With r2SCAN, we obtain for AlGaRh₂ (#51) a bare intraband plasma frequency ħω_p of 4.80 eV, a minimum unscreened plasma energy over polarizations of 4.62 eV, a lowest plasmon frequency of 19.64 eV, a solar absorptance of an opaque sample of 48 %, a visible transmittance T_vis at a film thickness of 10 nm of 33 % and a spectral extent of optical hyperbolicity of 0.00 eV.
Calculations on Cu₄ZrSc₂Si₄ (#71) with r2SCAN yield a bare intraband plasma frequency ħω_p of 3.23 eV, a minimum unscreened plasma energy over polarizations of 2.86 eV, a lowest plasmon frequency of 17.22 eV, a solar absorptance of an opaque sample of 48 %, a visible transmittance T_vis at a film thickness of 10 nm of 20 % and a spectral extent of optical hyperbolicity of 0.00 eV.
Calculations on Sr4Ag5Zn2 (P2/m) with r2SCAN yield a bare intraband plasma frequency ħω_p of 4.07 eV, a minimum unscreened plasma energy over polarizations of 3.74 eV, a lowest plasmon frequency of 9.08 eV, a quasi-static Q_LSPR (−ε_1/ε_2) at 633 nm of 0.99, a solar absorptance of an opaque sample of 31 % and a visible transmittance T_vis at a film thickness of 10 nm of 40 %.
Calculations on Ga₆Cu₄Sr (#187) with r2SCAN yield a bare intraband plasma frequency ħω_p of 5.18 eV, a minimum unscreened plasma energy over polarizations of 4.75 eV, a lowest plasmon frequency of 13.36 eV, a quasi-static Q_LSPR (−ε_1/ε_2) at 633 nm of 0.69, a solar absorptance of an opaque sample of 26 % and a visible transmittance T_vis at a film thickness of 10 nm of 17 %.
Calculations on AlWGe (#43) with r2SCAN yield a bare intraband plasma frequency ħω_p of 3.55 eV, a minimum unscreened plasma energy over polarizations of 3.39 eV, a lowest plasmon frequency of 20.61 eV, a solar absorptance of an opaque sample of 55 %, a visible transmittance T_vis at a film thickness of 10 nm of 23 % and a spectral extent of optical hyperbolicity of 0.00 eV.
Calculations on Ni₉CoGe₂ (#123) with r2SCAN yield a bare intraband plasma frequency ħω_p of 2.83 eV, a minimum unscreened plasma energy over polarizations of 2.29 eV, a lowest plasmon frequency of 17.57 eV, a quasi-static Q_LSPR (−ε_1/ε_2) at 633 nm of 0.55, a solar absorptance of an opaque sample of 31 % and a visible transmittance T_vis at a film thickness of 10 nm of 19 %.
Calculations on Sn₈PdSr₂ (#123) with r2SCAN yield a bare intraband plasma frequency ħω_p of 4.05 eV, a lowest plasmon frequency of 12.88 eV, a quasi-static Q_LSPR (−ε_1/ε_2) at 633 nm of 1.1, a solar absorptance of an opaque sample of 22 %, a visible transmittance T_vis at a film thickness of 10 nm of 19 % and a spectral extent of optical hyperbolicity of 0.00 eV.
Calculations on Pt₂Mg₂Y (#139) with r2SCAN yield a bare intraband plasma frequency ħω_p of 5.44 eV, a minimum unscreened plasma energy over polarizations of 5.09 eV, a lowest plasmon frequency of 9.51 eV, a quasi-static Q_LSPR (−ε_1/ε_2) at 633 nm of 0.50, a solar absorptance of an opaque sample of 35 % and a visible transmittance T_vis at a film thickness of 10 nm of 36 %.
With r2SCAN, we obtain for SnAl₃Cu₄La₂ (#115) a bare intraband plasma frequency ħω_p of 4.48 eV, a minimum unscreened plasma energy over polarizations of 3.66 eV, a lowest plasmon frequency of 12.93 eV, a quasi-static Q_LSPR (−ε_1/ε_2) at 633 nm of 0.08, a solar absorptance of an opaque sample of 40 % and a visible transmittance T_vis at a film thickness of 10 nm of 28 %.
With r2SCAN, we obtain for ReHfNa₂O₆ (#87) a bare intraband plasma frequency ħω_p of 3.37 eV, a minimum unscreened plasma energy over polarizations of 3.29 eV, a lowest plasmon frequency of 1.53 eV, a width of the transparent region above the plasmon frequency of 1.64 eV, a solar absorptance of an opaque sample of 62 % and a visible transmittance T_vis at a film thickness of 10 nm of 97 %.
With r2SCAN, we obtain for Sn₃GaY₄ (#25) a bare intraband plasma frequency ħω_p of 3.29 eV, a minimum unscreened plasma energy over polarizations of 2.00 eV, a lowest plasmon frequency of 13.55 eV, a solar absorptance of an opaque sample of 53 %, a visible transmittance T_vis at a film thickness of 10 nm of 30 % and a spectral extent of optical hyperbolicity of 0.00 eV.
Calculations on BiTh (#221) with r²SCAN+rVV10 yield a bare intraband plasma frequency ħω_p of 3.36 eV, a lowest plasmon frequency of 8.58 eV, a solar absorptance of an opaque sample of 50 %, a visible transmittance T_vis at a film thickness of 10 nm of 16 % and a ⟨ε_2^inter⟩ (800–2500 nm) of 17.
Calculations on YSn2 (Cmcm) with r2SCAN yield a bare intraband plasma frequency ħω_p of 5.05 eV, a minimum unscreened plasma energy over polarizations of 4.16 eV, a lowest plasmon frequency of 14.07 eV, a quasi-static Q_LSPR (−ε_1/ε_2) at 633 nm of 0.19, a solar absorptance of an opaque sample of 38 % and a visible transmittance T_vis at a film thickness of 10 nm of 26 %.
Calculations on In₂TiHf₃C₂ (#156) with r2SCAN yield a bare intraband plasma frequency ħω_p of 3.97 eV, a minimum unscreened plasma energy over polarizations of 1.85 eV, a lowest plasmon frequency of 15.03 eV, a solar absorptance of an opaque sample of 48 %, a visible transmittance T_vis at a film thickness of 10 nm of 25 % and a spectral extent of optical hyperbolicity of 0.00 eV.
Calculations on CuBi2 (C2/m) with r²SCAN+rVV10 yield a bare intraband plasma frequency ħω_p of 5.54 eV, a minimum unscreened plasma energy over polarizations of 4.67 eV, a lowest plasmon frequency of 14.43 eV, a quasi-static Q_LSPR (−ε_1/ε_2) at 633 nm of 0.40, a solar absorptance of an opaque sample of 29 % and a visible transmittance T_vis at a film thickness of 10 nm of 13 %.
With r²SCAN+rVV10, we obtain for zirconium(I) fluoride (#166) a bare intraband plasma frequency ħω_p of 1.55 eV, a minimum unscreened plasma energy over polarizations of 0.77 eV, a lowest plasmon frequency of 6.99 eV, a solar absorptance of an opaque sample of 64 %, a visible transmittance T_vis at a film thickness of 10 nm of 44 % and a spectral extent of optical hyperbolicity of 0.00 eV.